formula  symmetry  system  method  change in net magnetic moment [μ_B]
Sr6Ni5O15  R32  neutral O vacancy, site 18f at 0.02 0.16 0.12, O-rich  r2SCAN+U  0.0
CaFeF5 (calcium iron fluoride)  #14  neutral F vacancy defect (Vac(F)), site 4e at 0.39 0.6 0.81, F-rich  r2SCAN+U  1